Calculated properties

* K3Ce3SnSe8 (R-3m, rhombohedral): r2SCAN+rVV10 abs(m_spin) on Ce (SOC) 0.84 μ_B, total spin mag. moment incl. SO coupling 2.41 μB per formula unit
* DyNiSb (100) (F-43m)/NdOBr (001) (P4/nmm) heterointerface: r2SCAN+rVV10 with HSE06 band edges (remark: 4f levels left out) hole barrier from DyNiSb into NdOBr 4.12 eV, electron barrier from NdOBr into DyNiSb -0.945 eV
* VMnAl (P4/nmm, tetragonal): r2SCAN magnetization M 0.00 μ_B/atom
* PbGe8C (R3m, rhombohedral): HISS volume per atom 21.7 A^3/atom
* Sr5CaO6 (C2/m, monoclinic): r2SCAN single-crystal elastic constant C11 178 GPa, single-crystal elastic constant C12 54.4 GPa, single-crystal elastic constant C13 57.6 GPa, single-crystal elastic constant C22 177 GPa, single-crystal elastic constant C23 57.4 GPa, single-crystal elastic constant C33 174 GPa
* interface of β-Al0.75In0.5Ga0.75O3 with β-(InxGa1−x)2O3 (x = 0.25), strained to β-Al0.75In0.5Ga0.75O3 (001): a dielectric-dependent hybrid + spin-orbit coupling (remark: this method failed a lab check: barrier for holes) hole barrier from β-Al0.75In0.5Ga0.75O3 into β-In0.5Ga1.5O3 -0.023 eV
* CaMg2TeO6 (R3): r2SCAN electron density-of-states effective mass 0.52 mₑ, conduction band effective density of states N_c at 300 K 9.3e+18 per cm³, energy separation between the two lowest conduction bands 3.69 eV, effective hole mass 8.5 mₑ, density of states effective mass of holes 26 mₑ, valence band effective density of states N_v at 300 K 3.3e+21 per cm³
* melilite Sr2CoGe2O7: r2SCAN+U shear modulus μ 34.9 GPa, Young's modulus 92.2 GPa, transverse contraction ratio 0.32, crystal density 4.57 g/cm^3, inverse volume compressibility 85.0 GPa, A^U 0.21
* KBa7Ni9Ru3Zn4GeAs15 (Pmm2, orthorhombic): r2SCAN crystal density 6.45 g/cm^3, energy above the convex hull of competing phases 50 meV/atom, crystal binding energy relative to isolated atoms 3.91 eV atom⁻¹, N(E_F) 0.54 per eV per atom
* FrTl5Br6 (C2/m, monoclinic): r2SCAN+rVV10 volume per atom 37.9 A^3/atom
* Ga2NAs (P-4m2, tetragonal): r2SCAN minimum optical phonon frequency ω_min at the Γ point (imaginary modes negative) 68.61 cm⁻¹
* Rb2PbTe2 (Ibam), +0.75% biaxial strain in the (001) plane: HSE06 a-axis length 8.545 Å, lattice parameter b 14.82 Å, unit-cell parameter c 7.619 Å, crystal density 4.361 g/cm^3, mean distance to the closest neighbouring atom 3.370 Å, shortest center-to-vertex distance in the Te coordination polyhedron 3.153 Å
* La2Ni2Zn (Immm, orthorhombic): BEEF-vdW theoretical VBM–CBM gap 0.00 eV
* CaSnN2 (Pna21, orthorhombic): r2SCAN band gap pressure coefficient 24.0 meV/GPa, theoretical volume deformation potential of the band gap a_V -2.26 eV, theoretical change in the smallest direct energy gap per unit volumetric strain -2.26 eV, inverse volume compressibility 93.9 GPa
* Ni9Al2O12 (011) (C2/m, monoclinic): r2SCAN+U surface energy per unit area 1.66 J/m²
* Ba2SnGeN (P21/m, monoclinic): r2SCAN+rVV10 reflectance at a wavelength of 450 nm 34 %, reflectance at a wavelength of 550 nm 38 %, reflectance at a wavelength of 633 nm 35 %, reflectance at a wavelength of 650 nm 35 %
* Cu3PdSbSe5 (P212121, orthorhombic), without spin polarization: r2SCAN+rVV10 theoretical VBM–CBM gap 0.00 eV
* Cs2SnS3 (C2/m): r2SCAN+rVV10 NN Sn–S separation 2.34 Å, NN Cs–S separation 3.39 Å
* Mo (100) (Im-3m)/LiF (100) (Fm-3m): r2SCAN+rVV10 smallest cross-interface atomic separation 2.51 Å, interfacial dipole energy 2.07 eV
* Ta4W3Fe (Pmmm, orthorhombic): r2SCAN avg. Bader vol. (Ta) 14.7 Å^3, avg. Bader vol. (W) 18.8 Å^3, avg. Bader vol. (Fe) 14.7 Å^3
* AuTl (Pnma, orthorhombic): LDA theoretical VBM–CBM gap 0.00 eV; vs measured: AuTl (phase not stated): band gap 0 eV (a metal, no gap)
* amorphous B69H21N10 (1.824 g/cm3): r2SCAN+rVV10 (remark: a learned potential made the glass; the alloy has partly unmixed) vibrational specific heat (harmonic, T = 500 K) 1.82 J/(g K), vibrational specific heat (harmonic, T = 600 K) 2.01 J/(g K)
* wurtzite ZnSe (P63mc), Zn on Se's site: r2SCAN with HSE06 band edges full width at half maximum of the emission band at 300 K for hole capture at charge +1 0.39 eV
* La6Co13Sn (I4/mcm): r2SCAN d ln μ/d ln V of the magnetic moment μ 0.51
* K3Ca(AsO4)2 (C2/m): r2SCAN volume per atom 15.9 A^3/atom
* CsCdInTe3 (C2/c, monoclinic): revPBE theoretical VBM–CBM gap 1.20 eV; vs measured: band gap 1.78 eV (direct)
* langasite-type Ba3Zn3(TeO6)(PO4)2: r2SCAN n (E ⊥ c) 1.767, index of refraction for c-polarized light 1.784
* ceria (CeO2), ruthenium at an interstitial site: r2SCAN with HSE06 band edges (remark: further charges may be stable) full width at half maximum of the emission band at 300 K for hole capture at charge +3 0.61 eV
* CaPS4 (P-1): r2SCAN+rVV10 single-crystal elastic constant C45 -2.3 GPa, single-crystal elastic constant C46 -5.3 GPa, single-crystal elastic constant C56 -0.9 GPa
* ZrSiO4 (I41/amd), P on Si's site next to P on Si's site: r2SCAN (remark: some electrons of P_Si–P_Si(-4) may be the host's own; P_Si–P_Si(-4) may not be converged) trap level E_t − E_v (2-/4-) 5.32 eV
* Co2Ge (Pnma, orthorhombic): r2SCAN DOS at E_F 0.58 per eV per atom
* Y2RuSn2 (Ibam): r2SCAN reflectance at a wavelength of 450 nm 43 %, reflectance at a wavelength of 550 nm 46 %, reflectance at a wavelength of 633 nm 47 %, reflectance at a wavelength of 650 nm 48 %